DFT results

| formula | symmetry | functional | result |
|---|---|---|---|
| Cs2K2IrO4 | C2/m, no. 12 | r2SCAN | magnitude of the K quadrupole coupling constant 5.88 MHz; frequency of the uppermost K NQR line 3.10 MHz; V_zz at the O nucleus -7.33 ×10²¹ V/m²; magnitude of the O quadrupole coupling constant 4.54 MHz; frequency of the uppermost O NQR line 1.36 MHz |
| MgZrBi2 | P4/mmm, no. 123 | r2SCAN+rVV10 | magnitude of the Zr quadrupole coupling constant 3.91 MHz; frequency of the uppermost Zr NQR line 1.17 MHz; V_zz at the Bi nucleus 45.4 ×10²¹ V/m²; Bi-site field-gradient asymmetry parameter 0.00; magnitude of the Bi quadrupole coupling constant 463 MHz; frequency of the uppermost Bi NQR line 77.2 MHz |
| Ru2GeAs | Pmc2_1, no. 26 | r2SCAN | magnitude of the As quadrupole coupling constant 84.2 MHz; frequency of the uppermost As NQR line 44.1 MHz |
| SrMn2Cl6 | P-31m | r2SCAN+U+rVV10 | magnitude of the Mn quadrupole coupling constant 0.926 MHz; frequency of the uppermost Mn NQR line 0.278 MHz; V_zz at the Cl nucleus -6.64 ×10²¹ V/m²; Cl-site field-gradient asymmetry parameter 0.06; magnitude of the Cl quadrupole coupling constant 13.1 MHz; frequency of the uppermost Cl NQR line 6.56 MHz |